r²SCAN+U predicts that CoMn2WO6 (cobalt manganese tungsten oxide) (R3) has a theoretical density of 6.61 g/cm³ and an E_hull (compound itself excluded from the hull) of 26 meV atom⁻¹.
r²SCAN gives ThCo2Sn intermetallic (Fm-3m) a theoretical density of 10.51 g/cm³, an E_hull (compound itself excluded from the hull) of 132 meV atom⁻¹, a cohesive energy of 4.86 eV per atom and a total density of states (TDOS) at EF of 0.39 per eV per atom.
r²SCAN+rVV10 gives CsLaCdTe3 (Cmcm) a theoretical density of 5.40 g/cm³, an E_hull (compound itself excluded from the hull) of -20 meV atom⁻¹ and a cohesive energy of 3.68 eV per atom. Experiment gives it a density of 5.404 g/cm³ (orthorhombic, calculated from X-ray cell).
GGA-PBE predicts that Tl2Au4Se3 (thallium gold selenide) (Pmmn) has a theoretical density of 9.60 g/cm³, an E_hull (compound itself excluded from the hull) of -70 meV atom⁻¹ and a cohesive energy of 2.92 eV per atom.
r²SCAN+U predicts that MnSeO3 (R-3) has a theoretical density of 4.17 g/cm³.
r²SCAN+rVV10 gives La2SnS5 (Pbam) a theoretical density of 5.14 g/cm³, an E_hull (compound itself excluded from the hull) of -30 meV atom⁻¹ and a cohesive energy of 5.24 eV per atom.
GGA-PBE predicts that CsKPb2F6 (cesium potassium lead fluoride) (Fm-3m) has a theoretical density of 5.01 g/cm³, an E_hull (compound itself excluded from the hull) of 45 meV atom⁻¹ and a cohesive energy of 3.91 eV per atom.
r²SCAN predicts that Cs2Ni3Se4 (cesium nickel selenide) (Fmmm) has a theoretical density of 5.14 g/cm³, an E_hull (compound itself excluded from the hull) of -61 meV atom⁻¹ and a cohesive energy of 3.61 eV per atom.
r²SCAN+rVV10 predicts that HgHfO3 (mercury hafnium oxide) (R-3c) has a theoretical density of 10.98 g/cm³, an E_hull (compound itself excluded from the hull) of 68 meV atom⁻¹ and a cohesive energy of 5.62 eV per atom.
r²SCAN gives RhIr6Pt intermetallic (Fm-3m) a theoretical density of 21.12 g/cm³, an E_hull (compound itself excluded from the hull) of 63 meV atom⁻¹, a cohesive energy of 6.68 eV per atom and a total density of states (TDOS) at EF of 1.08 per eV per atom.
r²SCAN predicts that NiCuAl2Si2 (P-4m2) has a theoretical density of 4.56 g/cm³, an E_hull (compound itself excluded from the hull) of 0 meV atom⁻¹, a cohesive energy of 4.52 eV per atom and a total density of states (TDOS) at EF of 0.18 per eV per atom.
r²SCAN+D4 predicts that hexagonal Bi2Ge2Te5 (P-3m1) has a theoretical density of 7.08 g/cm³. As measured, Bi2Ge2Te5 (P-3m1) has a density of 7.17 g/cm³ (trigonal, 293 K, from X-ray cell).
r²SCAN predicts that BaNdO(BO3) (P-62m) has a theoretical density of 5.53 g/cm³ and an E_hull (compound itself excluded from the hull) of 0 meV atom⁻¹.
r²SCAN+rVV10 predicts that BaSrNH (R3m) has a theoretical density of 4.71 g/cm³, an E_hull (compound itself excluded from the hull) of 23 meV atom⁻¹ and a cohesive energy of 3.57 eV per atom.
r²SCAN+D4 predicts that alpha-HfNI has a theoretical density of 7.32 g/cm³ and an E_hull (compound itself excluded from the hull) of -123 meV atom⁻¹.
r²SCAN predicts that LiMg4Au5Ge5 (lithium magnesium gold germanide) (I-4) has a theoretical density of 8.26 g/cm³, an E_hull (compound itself excluded from the hull) of 58 meV atom⁻¹, a cohesive energy of 3.34 eV per atom and a total density of states (TDOS) at EF of 0.36 per eV per atom.
r²SCAN predicts that HfTaGe (hafnium tantalum germanide) (P4/nmm) has a theoretical density of 13.11 g/cm³, a cohesive energy of 6.68 eV per atom and a total density of states (TDOS) at EF of 0.351 per eV per atom.
r²SCAN predicts that NaLuHg2O4 (sodium lutetium mercury oxide) (C2/c) has a theoretical density of 8.72 g/cm³, an E_hull (compound itself excluded from the hull) of -33 meV atom⁻¹ and a cohesive energy of 3.98 eV per atom.
r²SCAN gives Y2BiIn3O9 (yttrium bismuth indium oxide) (P6_3cm) a theoretical density of 6.77 g/cm³, an E_hull (compound itself excluded from the hull) of 28 meV atom⁻¹ and a cohesive energy of 5.29 eV per atom.
r²SCAN predicts that Na3LaAl2P4 (Cm) has a theoretical density of 2.83 g/cm³, an E_hull (compound itself excluded from the hull) of 61 meV atom⁻¹ and a cohesive energy of 3.63 eV per atom.
GGA-PBE predicts that SrC2 (strontium carbide) (Pa-3) has a theoretical density of 3.13 g/cm³ and a cohesive energy of 5.73 eV per atom. In the lab, SrC2 (I4/mmm) shows a density of 3.19 g/cm³ (pycnometry).
GGA-PBE gives SrSiH8 (I-4m2) a theoretical density of 2.11 g/cm³, an E_hull (compound itself excluded from the hull) of 20 meV atom⁻¹ and a cohesive energy of 2.58 eV per atom.
r²SCAN+D4 gives P3N4H2Br7 (Cm) a theoretical density of 3.13 g/cm³.
GGA-PBE gives CaTi2B6 (calcium titanium boride) (P6/mmm) a theoretical density of 3.85 g/cm³, an E_hull (compound itself excluded from the hull) of 65 meV atom⁻¹, a cohesive energy of 6.31 eV per atom and a total density of states (TDOS) at EF of 0.24 per eV per atom.